Simulation summary

rev-vdW-DF2 gives B1 H1 Hf1 (#166) a cell volume V (hexagonal axes, Z = 6) of 166.5 Å³.

DFT-PBE predicts that NaInTe2 (I4/mcm) has a conventional cell volume (16 atoms) of 512.1 Å³.

PBE+D3 predicts that As1 F6 Na1 (#148) has a unit cell volume (hexagonal axes) of 333.5 Å³, a number of formula units Z of 3 and a volume per atom of 13.90 Å³.

DFT-r2SCAN predicts that La1 Rh1 Te1 (#62) has a volume of the unit cell (12 atoms) of 298.1 Å³.

r2SCAN+rVV10 predicts that O7 Ti2 W1 (#1) has a cell volume of 990.4 Å³ and a number of formula units Z of 8.

PET-OMAD-S (machine-learned potential) predicts that As1 Sb1 Zn1 (#156) has a unit-cell volume (Z = 1) of 63.18 Å³ and a volume per atom of 21.06 Å³.

HSE12s gives La4 Sb1 Te3 (#65) a unit cell volume of 545.6 Å³ and a number of formula units Z of 2.

DFT-r2SCAN gives K2 O1 (#62) a cell volume of 237.2 Å³ and a number of formula units Z of 4.

vdW-DF2 predicts that SnSiGe2 (R3m) has a unit-cell volume (hexagonal axes, 12 atoms) of 345.0 Å³.

DFT-PBEsol gives LaScSe2O2 (Aea2) a volume of the conventional unit cell of 427.0 Å³, a number of atoms in the cell of 24 and a volume per atom of 17.79 Å³.

DFT-HSE06 gives Al1 Ga1 Pt2 Sr1 (#119) a unit cell volume (10 atoms) of 200.4 Å³.

PET-OMAD-S (machine-learned potential) predicts that Ge3 Si1 (#186) has a cell volume V of 175.7 Å³, a number of formula units Z of 2 and a volume per atom of 21.96 Å³.